When K2TlCeS4 in P2/m is calculated with r2SCAN+rVV10, the site-resolved magnetic moment (Ce) is 0.73 μB. We ran r2SCAN+rVV10 on MnMoSe₄ in P-6m2, No. 187 and found that its E(VB) − E(VB−1) in the spin channel of the valence-band maximum is 0.00 eV. We ran r2SCAN+rVV10 on the (10-11) surface of RbYS2 in R-3m (ending in half a plane of Rb over S) and found that its energy of occupied surface states above the valence band maximum is 0.12 eV and its mean of the two principal surface stresses (tension positive) is 0.5 N/m. When La2Ni3PdSn4 in P-4m2 is calculated with DFT (r2SCAN), the 4d-projected electron count per Pd site in the occupied bands is 9.3, the Pd 4d-band center vs. E_F (occupied states) is -3.35 eV, the 5s-projected electron count per Sn site in the occupied bands is 1.4, the Sn 5s-band center vs. E_F (occupied states) is -7.68 eV, the 5p-projected electron count per Sn site in the occupied bands is 2.8 and the Sn 5p-band center vs. E_F (occupied states) is -2.84 eV.